{"compound": "tetragonal TiMo2Au(0 0 1) surface", "space_group": "P42/mmc", "method": "r²SCAN", "remark": "on (001), O next to Ti, H to Au and Ti", "barrier to splitting adsorbed H2O in r2SCAN [eV]": 0.30, "transition-state energy for splitting H2O in r2SCAN [eV]": -0.79}